Calculated properties

LaNiN3 in C2/m
functional: r²SCAN
zz component of the La electric-field-gradient tensor in its principal axis system: -11.9 ×10²¹ V/m²
η of the EFG at La: 0.27
magnitude of C$_Q$(La): 59.4 MHz
highest ν$_{NQR}$(La): 12.6 MHz
zz component of the Ni electric-field-gradient tensor in its principal axis system: -10.7 ×10²¹ V/m²
η of the EFG at Ni: 0.63

C8H14N4O4S2Zn in C2/c
functional: r2SCAN+rVV10
zz component of the Zn electric-field-gradient tensor in its principal axis system: 3.09 ×10²¹ V/m²
η of the EFG at Zn: 0.49
magnitude of C$_Q$(Zn): 9.10 MHz
highest ν$_{NQR}$(Zn): 2.62 MHz
zz component of the S electric-field-gradient tensor in its principal axis system: 21.4 ×10²¹ V/m²
η of the EFG at S: 0.43

LaCm$_4$N$_5$ in No. 79
functional: r²SCAN
zz component of the La electric-field-gradient tensor in its principal axis system: -3.92 ×10²¹ V/m²
η of the EFG at La: 0.00
magnitude of C$_Q$(La): 19.5 MHz
highest ν$_{NQR}$(La): 4.19 MHz

C11H15BO3 in P-1
functional: r2SCAN+rVV10
zz component of the B electric-field-gradient tensor in its principal axis system: 3.08 ×10²¹ V/m²
η of the EFG at B: 0.41
magnitude of C$_Q$(B): 3.02 MHz
highest ν$_{NQR}$(B): 1.55 MHz

C$_7$H$_{14}$O$_6$P$_2$ in No. 15
functional: r2SCAN+rVV10
zz component of the P electric-field-gradient tensor in its principal axis system: 6.79 ×10²¹ V/m²
η of the EFG at P: 0.94

Ni(H$_2$PO$_4$)$_2$·2H$_2$O in No. 14
functional: r2SCAN+U+rVV10
zz component of the Ni electric-field-gradient tensor in its principal axis system: -1.76 ×10²¹ V/m²
η of the EFG at Ni: 0.10
magnitude of C$_Q$(Ni): 6.90 MHz
highest ν$_{NQR}$(Ni): 3.45 MHz
zz component of the P electric-field-gradient tensor in its principal axis system: 3.15 ×10²¹ V/m²
η of the EFG at P: 0.97

In9 Pd4 Tb11 in No. 65
functional: r²SCAN
zz component of the Pd electric-field-gradient tensor in its principal axis system: 12.8 ×10²¹ V/m²
η of the EFG at Pd: 0.51
magnitude of C$_Q$(Pd): 204 MHz
highest ν$_{NQR}$(Pd): 58.4 MHz

Al1 Au3 Ca3 in No. 12
functional: r²SCAN
zz component of the Al electric-field-gradient tensor in its principal axis system: 1.77 ×10²¹ V/m²
η of the EFG at Al: 0.33
magnitude of C$_Q$(Al): 6.27 MHz
highest ν$_{NQR}$(Al): 1.84 MHz

Cd1 Cu2 S2 Se2 Sn1 in No. 42
functional: r²SCAN
zz component of the Cu electric-field-gradient tensor in its principal axis system: 1.73 ×10²¹ V/m²
η of the EFG at Cu: 0.40
magnitude of C$_Q$(Cu): 9.22 MHz
highest ν$_{NQR}$(Cu): 4.73 MHz
zz component of the Cd electric-field-gradient tensor in its principal axis system: -1.49 ×10²¹ V/m²
η of the EFG at Cd: 0.40

KCdPuBr6 in P-31c
functional: r2SCAN+U
zz component of the K electric-field-gradient tensor in its principal axis system: -0.27 ×10²¹ V/m²
η of the EFG at K: 0.35
magnitude of C$_Q$(K): 0.387 MHz
highest ν$_{NQR}$(K): 0.197 MHz
zz component of the Cd electric-field-gradient tensor in its principal axis system: -0.32 ×10²¹ V/m²
η of the EFG at Cd: 0.85

Ba6AuBi2I3 in C2/m
functional: r2SCAN+rVV10
zz component of the Bi electric-field-gradient tensor in its principal axis system: 9.56 ×10²¹ V/m²
η of the EFG at Bi: 0.03
magnitude of C$_Q$(Bi): 97.5 MHz
highest ν$_{NQR}$(Bi): 16.2 MHz

As2 Cd1 Cu1 La2 O2 in No. 115
functional: r²SCAN
zz component of the La electric-field-gradient tensor in its principal axis system: 8.73 ×10²¹ V/m²
η of the EFG at La: 0.07
magnitude of C$_Q$(La): 43.5 MHz
highest ν$_{NQR}$(La): 9.32 MHz
zz component of the Cu electric-field-gradient tensor in its principal axis system: 1.22 ×10²¹ V/m²
η of the EFG at Cu: 0.00

C2 Hf1 Sn2 Zr3 in No. 156
functional: r²SCAN
zz component of the Hf electric-field-gradient tensor in its principal axis system: 9.47 ×10²¹ V/m²
η of the EFG at Hf: 0.00
magnitude of C$_Q$(Hf): 772 MHz
highest ν$_{NQR}$(Hf): 165 MHz

Bi2 Ce1 Cs2 S6 in No. 12
functional: r2SCAN+rVV10
zz component of the Bi electric-field-gradient tensor in its principal axis system: -2.84 ×10²¹ V/m²
η of the EFG at Bi: 0.82
magnitude of C$_Q$(Bi): 29.0 MHz
highest ν$_{NQR}$(Bi): 4.56 MHz

WTe2I in Pmmn
functional: r2SCAN+rVV10
zz component of the W electric-field-gradient tensor in its principal axis system: -18.8 ×10²¹ V/m²
η of the EFG at W: 0.89

monostrontium ruthenate in No. 167
functional: r²SCAN
zz component of the Sr electric-field-gradient tensor in its principal axis system: 2.90 ×10²¹ V/m²
η of the EFG at Sr: 0.00
magnitude of C$_Q$(Sr): 21.4 MHz
highest ν$_{NQR}$(Sr): 3.57 MHz
zz component of the Ru electric-field-gradient tensor in its principal axis system: -0.88 ×10²¹ V/m²
η of the EFG at Ru: 0.00